Calculated properties

compound  space group  case  theory  remark  result
hexagonal SnCu$_3$  P6$_3$/mmc  Cd at the Cu position (CdCu), 1-in-18 replacement  SOGGA  -  density of states within about 0.4 eV of the Fermi energy 0.254 states/eV per atom
monoclinic La$_8$As$_2$Te$_4$SeS  C2/m  -  r2SCAN meta-GGA  -  density of states within about 0.4 eV of the Fermi energy 0.475 states/eV per atom; isotropic shear modulus μ (Hill approximation) 34.88 GPa; modulus of elasticity (Hill average) 88.54 GPa; Poisson's ratio from the Hill-averaged bulk and shear moduli 0.270; aggregate compressional wave velocity V$_P$ 4.203 km/s; polycrystalline shear wave velocity 2.361 km/s
tetragonal Fe$_5$Si$_7$  I4mm  (001) biaxial strain, ε = -1%  GGA-PBEsol  -  density of states within about 0.4 eV of the Fermi energy 0.818 states/eV per atom; spin polarisation of the electronic states near the Fermi level -19.28 %; maximum atom-resolved spin moment 0.438 μ_B; E$_{strain}$ 2.104 meV/atom; ⟨σ$_∥$⟩ (tension positive) -2.914 GPa
tetragonal Al$_4$Cr$_2$Zr  I4/mmm  neutral Zr vacancy (VZr), 28-atom simulation cell  MS2  doubtful: the cells may differ in a second way, such as a distortion that only some of them made, so their differences needn't come from the stated change  density of states within about 0.4 eV of the Fermi energy 0.651 states/eV per atom
monoclinic PdAg$_3$Nb$_8$  C2/m  -  GGA-PBEsol  -  density of states within about 0.4 eV of the Fermi energy 0.635 states/eV per atom; isotropic shear modulus μ (Hill approximation) 69.05 GPa; modulus of elasticity (Hill average) 183.0 GPa; frequency of the highest optical mode at Γ in the computed cell 247.0 cm^-1; formation energy referenced to the Fmmm phases of Nb$_2$Pd and Nb$_2$Ag -1.470 meV/atom; Poisson's ratio from the Hill-averaged bulk and shear moduli 0.325
HfZr3Nb2N6  P-6m2  -  SCAN+rVV10  -  density of states within about 0.4 eV of the Fermi energy 0.334 states/eV per atom
V2Mo7  P-3m1  neutral N interstitial, 36-atom cell  r2SCAN meta-GGA  -  density of states within about 0.4 eV of the Fermi energy 0.549 states/eV per atom
MgRuCoSi  F-43m  neutral Si-on-Mg antisite, 32-atom cell  DFT-LDA  -  density of states within about 0.4 eV of the Fermi energy 0.480 states/eV per atom
1T-NbS2  P-3m1  -  BEEF-vdW  -  density of states within about 0.4 eV of the Fermi energy 0.544 states/eV per atom
tetragonal Ni$_2$Sc$_3$Mg  P4/mmm  Ca at the Mg position (CaMg), doped with 25% calcium  r2SCAN meta-GGA  -  density of states within about 0.4 eV of the Fermi energy 0.744 states/eV per atom
trigonal Sn$_4$VS$_{10}$  P$\bar{3}$m1  same cell size and shape as VSn$_4$Se$_{10}$  r2SCAN+D3(BJ)  -  density of states within about 0.4 eV of the Fermi energy 0.195 states/eV per atom; spin polarisation of the electronic states near the Fermi level 87.24 %; maximum atom-resolved spin moment 1.619 μ_B
Mo2RuPtSi2  Pmc2_1  (1,1) superlattice  HSE06 hybrid DFT  -  density of states within about 0.4 eV of the Fermi energy 0.501 states/eV per atom
trigonal Sn$_5$C$_3$Ge$_2$  P3m1  neutral Ge vacancy (VGe) (site 1 of 2), 30-atom simulation cell  optB88-vdW  -  density of states within about 0.4 eV of the Fermi energy 0.160 states/eV per atom
orthorhombic VNbTi$_2$Si$_4$  Pmmm  Pb at the Ti position ($\mathrm{Pb_{Ti}}$) (next to 4 Nb and 8 Si), doped with 12.5% lead  LAK  -  density of states within about 0.4 eV of the Fermi energy 0.481 states/eV per atom
TaPtSe3Te  Cm  Nb substituting for Ta, 16.7% Nb  HISS  -  density of states within about 0.4 eV of the Fermi energy 0.388 states/eV per atom
tetragonal WVTa$_4$  P4mm  -  LAK  -  density of states within about 0.4 eV of the Fermi energy 1.143 states/eV per atom
monoclinic NiZr$_2$Si$_2$  C2/m  In at the Si position (InSi) (4-fold site), 1-in-12 replacement  r2SCAN+rVV10  doubtful: the average over energy may be far from the value at the Fermi level itself, and can even change the other way  density of states within about 0.4 eV of the Fermi energy 0.509 states/eV per atom
hexagonal Ni$_4$YB  P6/mmm  -  BLYP  -  density of states within about 0.4 eV of the Fermi energy 0.566 states/eV per atom
trigonal ZnCdSnO$_3$  P$\bar{3}$m1  -  vdW-DF2  -  density of states within about 0.4 eV of the Fermi energy 0.178 states/eV per atom
Ti2CSb  R-3m  B substituting for C, 1 in 7  MS1  -  density of states within about 0.4 eV of the Fermi energy 0.781 states/eV per atom
rhombohedral Ta$_3$SrO$_6$  R3m  -  r2SCAN+SOC  -  density of states within about 0.4 eV of the Fermi energy 0.389 states/eV per atom
hexagonal SnRh$_3$CaGe  P$\bar{6}$m2  -  r2SCAN+D3(BJ)+SOC  doubtful  density of states within about 0.4 eV of the Fermi energy 0.451 states/eV per atom
hexagonal Ta$_3$C$_2$Si  P6$_3$/mmc  -  GGA-PBEsol  -  density of states within about 0.4 eV of the Fermi energy 0.440 states/eV per atom
tetragonal Al$_5$Cu$_3$NiCo  P4mm  -  r2SCAN meta-GGA  -  density of states within about 0.4 eV of the Fermi energy 0.202 states/eV per atom; spin polarisation of the electronic states near the Fermi level 8.79 %; maximum atom-resolved spin moment 0.861 μ_B